Simulation summary

When Fe3IrP2 in Pmc21 is calculated with DFT (r2SCAN), the incompressibility is 222 GPa. We ran DFT (r2SCAN) on Sc2InSb in I-4m2 and found that its incompressibility is 74 GPa.